1. amorphous silicon aluminum oxynitride (Al/(Si+Al) = 0.24, N/(N+O) = 0.57): r2SCAN+rVV10 (remark: a learned potential made the glass) dens. 2.899 g/cm³, E 184.605 GPa, average cation coordination number 4.041, mean bond length 1.735 Å, energy of formation ΔEf -1.862 eV/atom
2. FO4Y3 (space group No. 15): r2SCAN crystallographic density Dx 4.95 g/cm³, ΔE vs. competing phases 164 meV atom⁻¹, atomization energy per atom 6.91 eV/atom
3. rhombohedral perovskite LaMnO3: r2SCAN+U crystallographic density Dx 6.65 g/cm³; vs experiment: density 6.785 g/cm³ (trigonal R-3c, polycrystal, XRD Rietveld)
4. In7NdPt2 (space group No. 139): r2SCAN+rVV10 crystallographic density Dx 9.66 g/cm³, ΔE vs. competing phases -16 meV atom⁻¹, D(EF) 0.29 per eV per atom